First-principles data

formula & space group & system & theory & remark & top zone-centre optical mode [1/cm] \\
\hline
tetragonal Hf$_{2}$ZrPt$_{4}$Sb$_{4}$ & I$\bar{4}$2m & - & r2SCAN & without LO-TO splitting & 221 \\
orthorhombic AcAg$_{2}$BS$_{4}$ & I222 & - & PBEsol & without LO-TO splitting & 638 \\
trigonal TiWS$_{2}$Se$_{2}$ & P$\bar{3}$m1 & - & rVV10 & without LO-TO splitting & 383 \\
trigonal Pt$_{2}$PdNi$_{3}$ & P3m1 & - & PBEsol & without LO-TO splitting & 282 \\
cubic Pt$_{7}$Zn & Fm$\bar{3}$m & - & rev-vdW-DF2 & without LO-TO splitting & 207 \\
ZnCd4S2Se3 & R3m & -1% biaxial strain in the (0001) plane & HSE06 & without LO-TO splitting & 299 \\
cubic ordered Mg$_{1.75}$Zn$_{0.25}$Ge & P$\bar{4}$3m & - & SevenNet-0 (machine-learned potential) & without LO-TO splitting & 255 \\
stannite-type Cu$_{2}$ZnSiTe$_{4}$ & - & - & optB88-vdW & without LO-TO splitting & 324 \\
monoclinic Ca$_{3}$P$_{3}$N$_{7}$ & P2/c & - & r2SCAN & without LO-TO splitting & 1154 \\
tetragonal ordered InP$_{0.8}$Sb$_{0.2}$ & I$\bar{4}$m2 & - & LDA & without LO-TO splitting & 325 \\
Ag10PtAu & Fmmm & +1.5% biaxial strain in the (100) plane & PBEsol & without LO-TO splitting & 181 \\
AuAt & F-43m & - & PET-MAD-S 1.6 (machine-learned potential) & without LO-TO splitting & 56 \\